Calculated properties

compound, space group, theory, coherence length without defects in r2SCAN [nm], London penetration depth without defects in r2SCAN [nm], product of λ and the phonons' mean square energy in r2SCAN [meV²], logarithmic mean energy of the phonons that couple in r2SCAN [meV]
Sr2Pt4In3, "Cmce, orthorhombic", DFT (r2SCAN), 2295, 65, 44, 7.5